Calculated properties

r²SCAN run on Fe1 Ni7 Pt4 (space group P1̄, triclinic) finished: cell volume per atom = 12.4 Å^3/atom